Calculated properties

## rhombohedral LaF₂I in R3̄m, no. 166
rVV10 results
lowest Γ-point phonon frequency excluding acoustic modes (imaginary reported as negative): 39.91 1/cm

## rhombohedral LaIrAs₂ in R3̄m, no. 166
PET-MAD-S 1.6 (machine-learned potential) results
lowest Γ-point phonon frequency excluding acoustic modes (imaginary reported as negative): 82.64 1/cm

## tetragonal TiAu₄ in I4/m, no. 87, -1.5% [100] uniaxial strain
EAM (force field) results
lowest Γ-point phonon frequency excluding acoustic modes (imaginary reported as negative): 71.89 1/cm

## rhombohedral SrAu₄P₂ in R3̄m, no. 166
PBEsol results
lowest Γ-point phonon frequency excluding acoustic modes (imaginary reported as negative): -69.11 1/cm

## orthorhombic ordered In₀.₇₅Ga₀.₂₅Sb₀.₂₅As₀.₇₅ in Amm2, no. 38, +2.4% equibiaxial strain in (100)
SevenNet-0 (machine-learned potential) results
lowest Γ-point phonon frequency excluding acoustic modes (imaginary reported as negative): 45.58 1/cm

## rhombohedral MgSe₂ in R3̄m, no. 166, +3.6% equibiaxial strain in (0001)
PBEsol results
lowest Γ-point phonon frequency excluding acoustic modes (imaginary reported as negative): 74.78 1/cm

## tetragonal WRuNi₂ in I4̄m2, no. 119
PBEsol results
lowest Γ-point phonon frequency excluding acoustic modes (imaginary reported as negative): 150.6 1/cm

## orthorhombic Ag₂AsS₃ in Imm2, no. 44
LDA results
lowest Γ-point phonon frequency excluding acoustic modes (imaginary reported as negative): 38.42 1/cm

## trigonal PbZnTe₂ in P3m1, no. 156
LDA results
lowest Γ-point phonon frequency excluding acoustic modes (imaginary reported as negative): 17.06 1/cm

## cubic HgO₂ (mercury peroxide) in Pa3̄, no. 205, under 15 GPa pressure
PBEsol results
lowest Γ-point phonon frequency excluding acoustic modes (imaginary reported as negative): -27.53 1/cm

## rhombohedral ordered BiSe₀.₅S₀.₅ in R3m, no. 160
PBEsol results
lowest Γ-point phonon frequency excluding acoustic modes (imaginary reported as negative): 35.52 1/cm

## BaLaPd2Sb2 in P-3m1
PET-OMat-S (machine-learned potential) results
lowest Γ-point phonon frequency excluding acoustic modes (imaginary reported as negative): 48.27 1/cm

## trigonal HfSn₃SSe₇ in P3m1, no. 156
r²SCAN+D3(BJ) results
lowest Γ-point phonon frequency excluding acoustic modes (imaginary reported as negative): 14.65 1/cm

## CaHfSb2 in R3m
PBEsol results
lowest Γ-point phonon frequency excluding acoustic modes (imaginary reported as negative): 108.4 1/cm

## trigonal Nb₂Ru in P3̄m1, no. 164
PET-OMat-S (machine-learned potential) results
lowest Γ-point phonon frequency excluding acoustic modes (imaginary reported as negative): 157.6 1/cm

## tetragonal ordered BeS₀.₈Te₀.₂ in I4̄m2, no. 119
r2SCAN results
lowest Γ-point phonon frequency excluding acoustic modes (imaginary reported as negative): 99.83 1/cm
ε∞ (isotropic average): 5.433
directionally averaged long-wavelength refractive index: 2.331
ne − no: -0.022

## CaInVF6 in P312
r2SCAN results
lowest Γ-point phonon frequency excluding acoustic modes (imaginary reported as negative): 48.35 1/cm

## Mg4Zn3O7 in I4/mmm, -3% biaxial strain in the (001) plane
PBEsol results
lowest Γ-point phonon frequency excluding acoustic modes (imaginary reported as negative): 87.60 1/cm
orientation-averaged phonon thermal conductivity at 300 K: 13.05 W/m·K
in-plane (⊥ c) lattice thermal conductivity at 300 K: 16.46 W/m·K
average κL at 300 K (isotopically pure): 13.65 W/m·K

## tetragonal MgAuZn₂Se₄ in I4̄2m, no. 121, -1.2% equibiaxial strain in (001)
PBEsol results
lowest Γ-point phonon frequency excluding acoustic modes (imaginary reported as negative): 36.01 1/cm

## trigonal MgBeCd₄Se₆ in P3m1, no. 156
SevenNet-0 (machine-learned potential) results
lowest Γ-point phonon frequency excluding acoustic modes (imaginary reported as negative): 19.66 1/cm

## tetragonal Al₃As₂Sb in I4̄m2, no. 119, +0.75% equibiaxial strain in (110)
PBEsol results
lowest Γ-point phonon frequency excluding acoustic modes (imaginary reported as negative): 68.23 1/cm
orientation-averaged phonon thermal conductivity at 300 K: 33.77 W/m·K
in-plane (⊥ c) lattice thermal conductivity at 300 K: 38.32 W/m·K
average κL at 300 K (isotopically pure): 34.20 W/m·K

## Ga4PAs2Sb in I-4, -1% uniaxial strain along [110]
PBEsol results
lowest Γ-point phonon frequency excluding acoustic modes (imaginary reported as negative): 69.61 1/cm

## tetragonal ordered ZrTiGe₀.₅Si₀.₅ in P4mm, no. 99, -1% equibiaxial strain in (001)
r2SCAN results
lowest Γ-point phonon frequency excluding acoustic modes (imaginary reported as negative): 136.1 1/cm

## CH3F2NOS in P-1, at 1 GPa
PET-OMAD-S+D3(BJ) (machine-learned potential) results
lowest Γ-point phonon frequency excluding acoustic modes (imaginary reported as negative): 64.63 1/cm

## tetragonal RbCrSe₂ in I4̄m2, no. 119
HSE06 results
lowest Γ-point phonon frequency excluding acoustic modes (imaginary reported as negative): 65.34 1/cm

## Zr2Ir3Cd2 in R-3m
r2SCAN results
lowest Γ-point phonon frequency excluding acoustic modes (imaginary reported as negative): 71.40 1/cm

## Ba3SnTi2O9 in P-3m1
SevenNet-0 (machine-learned potential) results
lowest Γ-point phonon frequency excluding acoustic modes (imaginary reported as negative): -106.5 1/cm

## orthorhombic ordered Sr₀.₅Ba₀.₅Al in Amm2, no. 38
PBEsol results
lowest Γ-point phonon frequency excluding acoustic modes (imaginary reported as negative): 76.63 1/cm
electron-phonon coupling constant λ: 0.628
mean free path of electrons at 300 K: 2.209 nm

## wurtzite beryllium sulfide, +1.5% equibiaxial strain in (112̄0)
r2SCAN results
lowest Γ-point phonon frequency excluding acoustic modes (imaginary reported as negative): 166.0 1/cm

## rock-salt InN in Fm-3m, +1.5% uniaxial strain along [110]
HSE06 results
lowest Γ-point phonon frequency excluding acoustic modes (imaginary reported as negative): 251.0 1/cm

## ScGe2GaSeS4 in Cm, on the lattice of ScGe2SbSeS4
PBEsol results
lowest Γ-point phonon frequency excluding acoustic modes (imaginary reported as negative): -123.9 1/cm

## trigonal CdZn₅Te₆ in P3m1, no. 156
r2SCAN results
lowest Γ-point phonon frequency excluding acoustic modes (imaginary reported as negative): 23.60 1/cm
orientation-averaged phonon thermal conductivity at 300 K: 7.123 W/m·K
in-plane (⊥ c) lattice thermal conductivity at 300 K: 8.130 W/m·K
average κL at 300 K (isotopically pure): 7.340 W/m·K